DFT results

crystal; symmetry; system; experiment; functional; result
WCl3; R-3c; -; -; r2SCAN+U+rVV10; "density 5.41 g/cm³; energy above competing phases 68 meV/atom"
SnEuSr₂S₄; #10; -; -; r²SCAN; "largest atomic moment 6.82 μB; magnetisation 0.38 T; lead of parallel spins over the best other order 0.0 meV per magnetic atom"
w-BN; P63mc; -; bulk modulus = 400 GPa (wurtzite, 300 K); GGA-PBEsol; bulk modulus 386 GPa
rock-salt CaS; -; -; band gap = 4.4 eV; DFT-LDA; calculated band gap 1.97 eV
CsSiBr₃; #160; -; -; r²SCAN; "density 3.65 g/cm³; energy above competing phases 139 meV/atom; cohesive energy 3.00 eV/atom"
Lu₂TeO₆; #163; -; -; HSE; net magnetic moment 0.00 μB per atom
ThSnCl8; C2; -; -; r2SCAN+rVV10; formation energy -1.81 eV per atom
AlRuTaTi; #99; -; -; GGA-PBEsol; "elastic constant C13 132.7 GPa; elastic constant C33 158.6 GPa; elastic constant C44 77.20 GPa; Drude plasma energy (mean over directions) 4.143 eV; Drude plasma energy (in the basal plane) 4.718 eV; Drude plasma energy (along c) 2.640 eV"
tetragonal rutile SnO₂; -; -; band gap = 3.5 eV (rutile); PBE+SOC; calculated smallest direct gap 0.948 eV
Al₂NiMn; #123; -; -; r²SCAN; volume 12.7 Å³ per atom
δ-Ni₂Al₃; -; pressurized to 6 GPa; -; GGA-PBE; volume 13.3 Å³ per atom
Ta; Im-3m; -; bulk modulus = 200 GPa (298 K, isothermal); GGA-PBEsol; bulk modulus 211 GPa